crystal, space group, case, theory, remark, result
NH4Y(C2O4)(SO4)·H2O, No. 14, "F(O), position 4e, fractional coordinates 0.18, 0.08, 0.95, with the crystal's decomposition phases as atomic reservoirs", r²SCAN+rVV10 with HSE06 band edges, -, formation energy with Fermi level at valence band top (charge +1) -1.11 eV; formation energy with Fermi level at valence band top (charge -1) 6.48 eV
Cu2 Pd3 W1, No. 123, "W-site vanadium, 1 in every 4 substituted", HSE12s, -, density of states within about 0.4 eV of the Fermi level 0.427 states/eV per atom
Cr1 Pd9 Sb2, No. 123, -, DFT (r2SCAN), -, largest spin moment within a sphere 3.54 μB
Co1 Pt1 Ti1, No. 63, -, DFT (r2SCAN), -, elastic constant (C11) 265 GPa; elastic constant (C12) 166 GPa; elastic constant (C13) 148 GPa; elastic constant (C22) 262 GPa; elastic constant (C23) 151 GPa; elastic constant (C33) 258 GPa
Ca2 Nb1 O6 V1, No. 2, -, r²SCAN+U, -, bulk over shear modulus 1.92; longitudinal sound speed 8.12 km/s; transverse sound speed 4.50 km/s; mean sound speed 5.01 km/s; Debye temperature 657 K; minimum lattice thermal conductivity 1.8 W/(m K)
Bi3 Mn1 Rh1, No. 65, -, DFT-PBEsol, doubtful: it relaxed to a cell whose proportions differ from the given one's by over 8%, theoretical band gap 0.0 eV
Ga3 Os1 Tb1, No. 221, -, DFT (r2SCAN), -, absorption of a small sphere in water (400 to 700 nm) 12 μm²/μm³; absorption of a small sphere in water (700 to 1350 nm) 5.5 μm²/μm³
Al4 La2 O15 Sr6, No. 36, (010) facet, DFT (r2SCAN), -, surface energy 1.0 J/m2
Hf1 Si8 Zr3, No. 8, ordered variant in Cm, DFT (r2SCAN), -, lattice constant a 7.362 Å; lattice constant b 7.319 Å; lattice constant c 7.623 Å; density 5.640 g/cm³; mean distance to the nearest neighbour 2.564 Å
Sc2Pd3Cu, P-3m1, -, DFT (r2SCAN), -, volume 16 Å³/atom
LuMnO3, Pnma, -, r²SCAN+U, -, electron density of states mass 1.8 m_e; effective density of conduction states at 300 K 6.1e+19 per cm³; distance to the next conduction band of its spin 0.33 eV; distance to the conduction bottom of the other spin 1.94 eV; hole mass 2.5 m_e; hole density of states mass 2.7 m_e
monolayer GaSe/NbN(100), -, -, r²SCAN+rVV10, -, unrelaxed work of separation 0.862 J/m²; spacing 2.776 Å; work function of the contact 3.151 eV; change of vacuum level on adding the sheet 0.551 eV